Fe2NiB3 (Cmcm) was studied in DFT-PBEsol (remark: another spin order may be lower), where its total magnetic moment equals 1.33 μB per formula unit.
MnNpO4(OH)2 (#2) was studied in r2SCAN+U, where its net magnetic moment equals 4.0 μB per formula unit.
Within r2SCAN+rVV10, Cs2BIBr6 (#15) is found to have a total magnetic moment of 0.00 μB per formula unit.
Within DFT-PBE, Fe6ZnGa (P2/m) (remark: another spin order may be lower) is found to have a net magnetic moment of 13.80 μB/formula unit.
Within r2SCAN+rVV10, PdSeS (#4) is found to have a total magnetic moment per formula unit of 0.00 μB.
Within RPBE, B27-TiB is found to have a magnetic moment of 0.00 μB per formula unit.
Sc3Fe2AlO9 (#65) was studied in DFT-PBEsol (remark: another spin order may be lower), where its total spin moment equals 2.33 μB per formula unit.
ZrNb2WO10 (#1) was studied in DFT-r2SCAN, where its magnetic moment equals 0.00 μB/formula unit.
Within DFT-r2SCAN, Ba8FeNb7O28 (#8) (remark: the magnetic order is undecided) is found to have a magnetic moment of 3.00 μB per formula unit.
Cr2Se2BrCl (#25) was studied in r2SCAN+rVV10 (remark: the magnetic order is undecided), where its magnetic moment equals 6.0 μB/formula unit.
Ge4RuCo4Ni (#123) was studied in DFT (LDA) (remark: doubtful; another spin order may be lower), where its magnetic moment equals 0.96 μB/formula unit.
Within r2SCANh, Ra2SiS4 (#11) is found to have a net moment per formula unit of 0.00 μB.
In3S4 (#227) was studied in DFT-r2SCAN, where its total magnetic moment per formula unit equals 0.00 μB.
Within DFT-r2SCAN, ZrTi4C5 (#87) is found to have a net moment of 0.00 μB/formula unit.
Within DFT-r2SCAN, Fe13Ge2 (#12) is found to have a net moment of 33.34 μB/formula unit.
CdRh2O4 (#227) was studied in r2SCAN+rVV10, where its net magnetic moment equals 0.00 μB/formula unit.